Computed values

KLiIrCl6 (P-31c) by DFT-HSE06 -> theoretical electronic band gap 1.28 eV
MnGe2F6 (C2/c) by r2SCAN+U+rVV10 -> theoretical electronic band gap 4.00 eV
Bi2Te3 (R-3c) by DFT-HSE06 -> theoretical electronic band gap 0.81 eV [measured: Bi2Te3 (R-3m): band gap = 0.13 eV (298 K)]
AcZnTaO5 (C2/c) by DFT-HSE06 -> theoretical electronic band gap 5.17 eV
Pr2MgNiO6 (P21/m) by DFT-r2SCAN (remark: 4f levels left out) -> theoretical electronic band gap 0.29 eV
BaHgBr6 (P2/m) by DFT-HSE06 -> theoretical electronic band gap 2.47 eV
Sr2CeCu2S5 (C2/m) by DFT-HSE06 -> theoretical electronic band gap 1.34 eV
K3CeCu2Cl9 (C2/m) by DFT-HSE06 -> theoretical electronic band gap 0.00 eV
Ba2Bi2OSe4 (P212121) by r2SCAN+rVV10 -> theoretical electronic band gap 1.38 eV
BeAg2PbS4 (I-4) by DD-r2SCANH -> theoretical electronic band gap 0.89 eV
Hg4SSe2Te (P4/mmm), on the lattice of Pb4SSe2Te by DFT-r2SCAN -> theoretical electronic band gap 0.00 eV
Ti2Te (I4/mmm) by DFT-HSE06 -> theoretical electronic band gap 0.00 eV
Ni4AuIn3 (P4/mmm) by PBEsol+DMFT -> theoretical electronic band gap 0.00 eV
NbMoCo (Cm), at 7.5 GPa by rev-vdW-DF2 -> theoretical electronic band gap 0.00 eV
Ge2BiSbS5 (Cm) by DFT-HSE06 -> theoretical electronic band gap 0.69 eV
Ag2CdSTe (P3m1) by DFT-HSE06 -> theoretical electronic band gap 0.60 eV